Calculated properties

r²SCAN+rVV10 predicts that the (11-1) surface plane of monoclinic AlSb in Cm, #8 (remark: may be polar) has a surface formation energy of 0.63 J/m2.

r2SCAN meta-GGA predicts that the (210) surface plane of LiMgPdSn-type MnFeCoGe has a surface formation energy of 1.84 J/m2.